Calculated properties

MnFe3 (space group P2/m); DFT-PBE (remark: another spin order may be lower); magnetic moment: 7.32 μB per formula unit
LaCoO3 (space group Imma); DFT-PBEsol (remark: another spin order may be lower); magnetic moment: 1.26 μB per formula unit
ScMoO2 (space group P-3); DFT-r2SCAN; magnetic moment: 0.00 μB per formula unit
BaZn (space group Pm-3m); r²SCAN+rVV10; magnetic moment: 0.00 μB per formula unit
MnTa2O7 (space group Cm); DFT-r2SCAN (remark: another spin order may be lower); magnetic moment: 0.94 μB per formula unit
CuPd4O5 (space group Ama2); r²SCAN+U; magnetic moment: 0.00 μB per formula unit
HfWTe (space group P4/nmm); r²SCAN+rVV10; magnetic moment: 0.00 μB per formula unit
CaRhMnSi2 (space group I-4m2); optB88-vdW; magnetic moment: 2.22 μB per formula unit
SrCaYInTe4 (space group P2/m); DFT-r2SCAN; magnetic moment: 0.00 μB per formula unit
SrFe2Al9 (space group P6/mmm); DFT-r2SCAN; magnetic moment: 0.00 μB per formula unit
LiBeB3N4 (space group C2); r²SCANh; magnetic moment: 0.00 μB per formula unit
AgMn3Cl8 (space group C2/m); r²SCAN+U+rVV10; magnetic moment: 0.00 μB per formula unit